DFT results

[r2SCAN] trigonal YTiSbO₆ (space group P3̄1c): bulk modulus = 162 GPa
[r2SCAN] triclinic Nd₂Cu(SO₄)₂(TeO₃)₂ (space group P1̄): highest phonon frequency = 1246 cm-1, highest longitudinal phonon frequency at gamma = 1246 cm-1, mean phonon frequency = 419 cm-1, Debye temperature of the mean phonon frequency = 804 K, widest phonon gap = 211 cm-1, zero point energy = 77.9 meV/atom
[r2SCAN] tetragonal V₄NiRu₅ (space group P4/mmm): Curie temperature = 148 K, mean field temperature = 187 K, Curie Weiss temperature = 185 K
[r2SCAN] orthorhombic Ti₆C₄Bi (space group Cmcm): colour CIELAB (L*) = 73, colour CIELAB (a*) = 0.00, colour CIELAB (b*) = -1, colour CIELAB (C*) = 1
[r2SCAN+rVV10] Ba3P2Se8 (space group P-3m1): energy of formation = -1.28 eV/atom
[r2SCAN] tetragonal Ti₄MnPd₃ (space group P4/mmm): resistivity times mean free path along worst axis = 57.7 ×10⁻¹⁶ Ω m²
[r2SCAN] tetragonal Th₂CuC₂ (space group I4/mmm): field gradient Vzz (Th) = 60.1 ×10²¹ V/m², field gradient's asymmetry (Th) = 0.00, quadrupole coupling size (Th) = 4520 MHz, highest NQR line (Th) = 1356 MHz, field gradient Vzz (Cu) = -9.93 ×10²¹ V/m², field gradient's asymmetry (Cu) = 0.00
[r2SCAN+U] triclinic Ti₆VO₁₂ (space group P1̄): log moment slope with log volume = 0.10, hydrostatic bulk modulus = 204 GPa
[r2SCAN+rVV10] monoclinic Cd₂Br₃F (space group C2/m): layer electron affinity = 3.63 eV, layer thickness between outermost nuclei = 4.44 Å, layer spacing in the crystal = 6.86 Å, shortest contact between layers = 3.69 Å
[r2SCAN] Hf5Rh3 (space group P4/mmm): states at Fermi level with spin-orbit coupling = 0.67 per eV per atom, cohesive energy with spin-orbit coupling = 6.45 eV/atom
[r2SCAN+rVV10] La6RhTe2 (space group P-62m): log moment slope with log volume = 6.16, hydrostatic bulk modulus = 52.6 GPa
[PBEsol+DMFT] MnFe2Si (space group Fm-3m), Mg substituting for Si, 1 in 8: largest lasting moment of a d shell in the paramagnet = 2.720 μB, largest instantaneous moment of a d shell = 3.056 μB
[r2SCAN] tetragonal Ti₂Ru₅GaB₂ (space group P4/mbm): quadrupole coupling size (Ga) = 12.2 MHz, highest NQR line (Ga) = 6.12 MHz, field gradient Vzz (B) = 0.20 ×10²¹ V/m², field gradient's asymmetry (B) = 0.11, quadrupole coupling size (B) = 0.196 MHz, highest NQR line (B) = 0.098 MHz
[r2SCAN] MgZrPt2 (space group Fm-3m): mean Bader charge (Mg) = 1.62 e, mean Bader charge (Zr) = 1.86 e, mean Bader charge (Pt) = -1.74 e
[HSE06] monoclinic Ca₂BiNiO₆ (space group P2₁/m): computed least direct gap = 0.69 eV
[r2SCAN+rVV10 with HSE06 band edges] PbTi₃O₇(100) [P2₁/m] covered by La₂Hf₂O₇(110) [Fd3̄m]: valence offset (film less substrate) = -1.25 eV, conduction offset (film less substrate) = 1.37 eV
[r2SCAN] tetragonal MnNi₅Se (space group P4/mmm): largest spin moment within a sphere = 3.71 μB
[r2SCAN+U] monoclinic Li₄Ni₃Co₃Sn₂O₁₆ (space group Cm): energy above hull = 44 meV/atom, density = 5.41 g/cm³, formation energy with spin-orbit coupling = -1.510 eV/atom
[r2SCAN+rVV10] As3SeI7 (space group Cm): energy above hull = 20 meV/atom, cohesive energy = 2.18 eV/atom, density = 5.16 g/cm³, formation energy with spin-orbit coupling = -0.168 eV/atom
[r2SCAN] SrNi5Sb2 (space group Immm), 121Sb Mössbauer spectrum: isomer shift against InSb (Sb) = 2.00 mm/s, quadrupole coupling (Sb) = 4.29 mm/s, field gradient Vzz (Sb) = -9.79 ×10²¹ V/m², field gradient's asymmetry (Sb) = 0.73
[r2SCAN] triclinic Ba₂Sc₂Se₅ (space group P1̄): density = 4.82 g/cm³, energy above competing phases = 30 meV/atom, cohesive energy = 4.91 eV/atom
[r2SCAN+rVV10] Cu2HgSnTe3S (space group Cm), neutral Hg vacancy, Hg-rich: unrelaxed formation energy = 1.20 eV, change of net moment = 0.0 μB
[r2SCAN] trigonal Ba₃Pd₄Zn₂In₂ (space group P3̄m1) (remark: metallic, and in good metals electrons carry most of the heat): bulk over shear modulus = 3.40, longitudinal sound speed = 3.11 km/s, transverse sound speed = 1.43 km/s, mean sound speed = 1.61 km/s, Debye temperature = 160 K, minimum lattice thermal conductivity = 0.37 W/(m K)
[r2SCAN] orthorhombic V₄W₃Rh (space group Pmmm): absorption of a small sphere in water (400 to 700 nm) = 11 μm²/μm³, absorption of a small sphere in water (700 to 1350 nm) = 3.1 μm²/μm³
[HSE06+BSE] Cs2RbGaF6 (space group R-3): binding energy of the lowest direct exciton = 1.946 eV, energy of the lowest bright exciton = 7.078 eV, refractive index at 589 nm with excitons = 1.544
[r2SCAN+U] tetragonal NiInTeO₆ (space group P4₂nm): electron mass (in the ab plane) = 9.0 m_e, electron mass (along c) = 1.3 m_e
[r2SCAN] monoclinic Zn₂Sn₂As₃N (space group C2), temperature: 300 K: frequency below which heat is carried (50%) = 41 cm-1, frequency below which heat is carried (90%) = 93 cm-1
[RPA+ on HSE06's orbitals] gallium arsenide, sulfur–vacancy pair moving on the arsenic sublattice, 2+ charge state (remark: The guest and the vacancy have formal charges of one sign, so they may repel, and be kept together only by the definition; The program warned of gap_may_close; this method missed its lab check): migration barrier (in all three dimensions) = 2.33 eV
[r2SCAN+rVV10] orthorhombic Cs₂AgVS₄ (space group Fddd): vibrational free energy (50 K) = 31 meV/atom, vibrational free energy (100 K) = 25 meV/atom, vibrational free energy (200 K) = 0.0 meV/atom, vibrational free energy (298 K) = -36 meV/atom, vibrational free energy (600 K) = -186 meV/atom, vibrational free energy (1000 K) = -444 meV/atom
[r2SCAN] monoclinic SrMg₉Pd₃ (space group C2/m): mean Bader basin volume (Sr) = 20.9 Å³, mean Bader basin volume (Mg) = 11.3 Å³, mean Bader basin volume (Pd) = 49.2 Å³
[r2SCAN with HSE06 band edges] tetragonal Sr₃Ga₂O₆ (space group I4/mmm), substitutional lanthanum impurity at the strontium site (LaSr), 2a site at (0, 0, 0): transition level above valence band (+1/0) = 2.83 eV, transition level below conduction band (+1/0) = 0.02 eV
[r2SCAN+rVV10] TiSi₂(010) [Cmcm] with a W(100) [Im3̄m] overlayer: shortest distance across = 2.45 Å